Computed values

1. BeCO3 [R-3c]: r²SCAN cell volume V (hexagonal axes) 214.2 Å³, number of atoms in the cell 30, volume per atom 7.140 Å³
2. orthorhombic K₂Ca₂IBr₅ [Amm2]: GGA-PBEsol cell volume V (20 atoms) 653.1 Å³
3. rhombohedral Pb₅SnZnSe₇ [R3m]: r²SCAN cell volume V (hexagonal axes) 1169 Å³, number of atoms in the cell 42, volume per atom 27.83 Å³
4. trigonal SmGaGe [P3m1]: r²SCAN cell volume V 65.22 Å³, number of atoms in the cell 3, volume per atom 21.74 Å³
5. tetragonal TiWO₅ [I4mm]: GGA-PBE cell volume V 248.3 Å³, number of atoms in the cell 14
6. hexagonal VSeS [P-6m2]: PBE+D3(BJ) cell volume V (Z = 4) 214.3 Å³
7. orthorhombic Lu₂O₂(SeO₃) [Cmc2₁]: r²SCAN cell volume V 466.2 Å³, number of formula units Z 4
8. tetragonal WHfSi [I4mm]: AM05 cell volume V (Z = 2) 98.24 Å³, volume per atom 16.37 Å³
9. berthierite (FeSb₂S₄) [Pnma]: rVV10 cell volume V (28 atoms) 583.5 Å³
10. Au2Ge2BiSb [Pm]: GGA-PBEsol cell volume V 133.6 Å³, number of atoms in the cell 6
11. tetragonal Ni₃AgIn₅ [I-4m2]: GGA-PBEsol cell volume V 337.8 Å³, number of formula units Z 2
12. tetragonal K₂TiMoO₆ [P4mm]: r²SCAN cell volume V 127.0 Å³, number of formula units Z 1
13. calcite CaCO₃ [R-3c]: optB86b-vdW cell volume V (hexagonal axes) 367.2 Å³, number of atoms in the cell 30
14. TlTiO(PO4) [Pna21]: GGA-PBEsol cell volume V 885.8 Å³, number of formula units Z 8, volume per atom 13.84 Å³
15. MoV2S6 [R-3]: vdW-DF-cx cell volume V (hexagonal axes, Z = 3) 454.4 Å³, volume per atom 16.83 Å³
16. triclinic Li₂W₄O₈I₃Br₇ [P-1]: r2SCAN+rVV10 cell volume V 1096 Å³, number of atoms in the cell 48